DFT (r2SCAN) gives Sc2IrGa8 [P4/mmm] an energy above hull of 1 meV/atom, a cohesive energy of 3.98 eV/atom, a states at Fermi level of 0.32 per eV per atom, an unenhanced Sommerfeld coefficient of 8.4 mJ/(mol K²), a density of 7.47 g/cm³ and a formation energy with spin-orbit coupling of -0.535 eV/atom. DFT (r2SCAN) predicts that Mg₂In₅Bi [Pbam] has an energy above hull of 86 meV/atom, a cohesive energy of 2.25 eV/atom, a states at Fermi level of 0.43 per eV per atom, an unenhanced Sommerfeld coefficient of 8.16 mJ/(mol K²), a density of 6.79 g/cm³ and a formation energy with spin-orbit coupling of -0.032 eV/atom. DFT (r2SCAN) gives Y₂RuRh [Fm3̄m] an energy above hull of 9 meV/atom, a cohesive energy of 5.60 eV/atom, a states at Fermi level of 0.48 per eV per atom, an unenhanced Sommerfeld coefficient of 4.52 mJ/(mol K²) and a density of 8.06 g/cm³. DFT (r2SCAN) predicts that HfAgZn [P6̄m2] has an energy above hull of 91 meV/atom, a cohesive energy of 3.66 eV/atom, a states at Fermi level of 0.53 per eV per atom, an unenhanced Sommerfeld coefficient of 3.78 mJ/(mol K²), a density of 11.17 g/cm³ and a formation energy with spin-orbit coupling of -0.088 eV/atom. DFT (r2SCAN) predicts that orthorhombic TiNiSi [Pnma] has an energy above hull of 0.0 meV/atom, a cohesive energy of 5.54 eV/atom, a states at Fermi level of 0.12 per eV per atom, an unenhanced Sommerfeld coefficient of 0.84 mJ/(mol K²) and a density of 5.75 g/cm³. DFT (r2SCAN) gives Ca₃Pt₂Zn₂As₄ [P3̄m1] an energy above hull of 30 meV/atom, a cohesive energy of 3.89 eV/atom, a states at Fermi level of 0.30 per eV per atom, an unenhanced Sommerfeld coefficient of 7.8 mJ/(mol K²), a density of 6.68 g/cm³ and a formation energy with spin-orbit coupling of -0.962 eV/atom. DFT (r2SCAN) gives Sr2PdPt4Sn3 [P-4m2] an energy above hull of 65 meV/atom, a cohesive energy of 4.78 eV/atom, a states at Fermi level of 0.50 per eV per atom, an unenhanced Sommerfeld coefficient of 11.7 mJ/(mol K²), a density of 10.62 g/cm³ and a formation energy with spin-orbit coupling of -0.735 eV/atom. DFT (r2SCAN) predicts that YAg₆Sn₆ [Immm] has an energy above hull of 104 meV/atom, a cohesive energy of 3.20 eV/atom, a states at Fermi level of 0.30 per eV per atom, an unenhanced Sommerfeld coefficient of 9.1 mJ/(mol K²), a density of 8.39 g/cm³ and a formation energy with spin-orbit coupling of -0.048 eV/atom. DFT (r2SCAN) predicts that UNi₂Ru [P4/mmm] has an energy above hull of 0.0 meV/atom, a cohesive energy of 5.59 eV/atom, a states at Fermi level of 0.42 per eV per atom, an unenhanced Sommerfeld coefficient of 3.96 mJ/(mol K²), a density of 13.39 g/cm³ and a formation energy with spin-orbit coupling of -0.392 eV/atom. r2SCAN+rVV10 predicts that KAg₃VSe₄ [P4̄3m] has an energy above hull of 90 meV/atom, a cohesive energy of 3.45 eV/atom, a states at Fermi level of 0.19 per eV per atom, an unenhanced Sommerfeld coefficient of 3.96 mJ/(mol K²) and a density of 4.77 g/cm³. DFT (r2SCAN) predicts that TiRhIrGa [F4̄3m] has an energy above hull of 57 meV/atom, a cohesive energy of 5.89 eV/atom, a states at Fermi level of 0.44 per eV per atom, an unenhanced Sommerfeld coefficient of 4.16 mJ/(mol K²), a density of 12.02 g/cm³ and a formation energy with spin-orbit coupling of -0.855 eV/atom. r2SCAN+rVV10 predicts that Na₃Ce₂VSe₆ [C2/m] has an energy above hull of 34 meV/atom, a cohesive energy of 4.42 eV/atom, a states at Fermi level of 1.07 per eV per atom, an unenhanced Sommerfeld coefficient of 30.4 mJ/(mol K²) and a density of 4.87 g/cm³. DFT (r2SCAN) gives NbMnCoGa [I4̄m2] an energy above hull of 183 meV/atom, a cohesive energy of 4.46 eV/atom, a states at Fermi level of 0.60 per eV per atom, an unenhanced Sommerfeld coefficient of 5.68 mJ/(mol K²) and a density of 8.42 g/cm³. DFT (r2SCAN) gives TiTaMn [I4mm] an energy above hull of 35 meV/atom, a cohesive energy of 5.35 eV/atom, a states at Fermi level of 0.90 per eV per atom, an unenhanced Sommerfeld coefficient of 6.36 mJ/(mol K²), a density of 10.57 g/cm³ and a formation energy with spin-orbit coupling of -0.065 eV/atom. DFT (r2SCAN) gives SrMnIrGe₂ [I4̄m2] an energy above hull of 26 meV/atom, a cohesive energy of 4.58 eV/atom, a states at Fermi level of 0.36 per eV per atom, an unenhanced Sommerfeld coefficient of 4.20 mJ/(mol K²), a density of 8.31 g/cm³ and a formation energy with spin-orbit coupling of -0.591 eV/atom. In the lab, VAs (Pnma) shows a density of 6.28 g/cm³. DFT (r2SCAN) gives VAs [Cmcm] an energy above hull of 0.0 meV/atom, a cohesive energy of 4.43 eV/atom, a states at Fermi level of 0.29 per eV per atom, an unenhanced Sommerfeld coefficient of 1.38 mJ/(mol K²) and a density of 6.39 g/cm³. DFT (r2SCAN) predicts that Cr3RuRh6 [P21/m] has an energy above hull of 27 meV/atom, a cohesive energy of 5.05 eV/atom, a states at Fermi level of 0.93 per eV per atom, an unenhanced Sommerfeld coefficient of 21.9 mJ/(mol K²) and a density of 10.73 g/cm³. DFT (r2SCAN) gives Ba₆Au₅Bi [Immm] an energy above hull of 56 meV/atom, a cohesive energy of 3.46 eV/atom, a states at Fermi level of 0.73 per eV per atom, an unenhanced Sommerfeld coefficient of 20.8 mJ/(mol K²), a density of 8.39 g/cm³ and a formation energy with spin-orbit coupling of -0.809 eV/atom. DFT (r2SCAN) gives Nb₅P₃ [Pnma] an energy above hull of 0.0 meV/atom, a cohesive energy of 6.27 eV/atom, a states at Fermi level of 0.52 per eV per atom, an unenhanced Sommerfeld coefficient of 9.84 mJ/(mol K²) and a density of 7.34 g/cm³. r2SCAN+rVV10 predicts that PbCl3 [Pmmn] has an energy above hull of 108 meV/atom, a cohesive energy of 2.80 eV/atom, a states at Fermi level of 0.11 per eV per atom, an unenhanced Sommerfeld coefficient of 1.08 mJ/(mol K²), a density of 4.84 g/cm³ and a formation energy with spin-orbit coupling of -0.959 eV/atom. DFT (r2SCAN) predicts that La₂AuGa [P2₁/m] has an energy above hull of 59 meV/atom, a cohesive energy of 4.27 eV/atom, a states at Fermi level of 0.74 per eV per atom, an unenhanced Sommerfeld coefficient of 6.96 mJ/(mol K²), a density of 8.03 g/cm³ and a formation energy with spin-orbit coupling of -0.754 eV/atom. DFT (r2SCAN) predicts that Rh₂MoAl [P4/mmm] has an energy above hull of 26 meV/atom, a cohesive energy of 5.68 eV/atom, a states at Fermi level of 0.28 per eV per atom, an unenhanced Sommerfeld coefficient of 2.68 mJ/(mol K²) and a density of 9.86 g/cm³. DFT (r2SCAN) predicts that ZrTaCo₄ [F4̄3m] has an energy above hull of 96 meV/atom, a cohesive energy of 5.54 eV/atom, a states at Fermi level of 0.82 per eV per atom, an unenhanced Sommerfeld coefficient of 11.64 mJ/(mol K²), a density of 10.52 g/cm³ and a formation energy with spin-orbit coupling of -0.118 eV/atom. DFT (r2SCAN) gives Pd7ZnP2 [I4/mmm] an energy above hull of 28 meV/atom, a cohesive energy of 4.19 eV/atom, a states at Fermi level of 0.36 per eV per atom, an unenhanced Sommerfeld coefficient of 8.5 mJ/(mol K²) and a density of 9.72 g/cm³.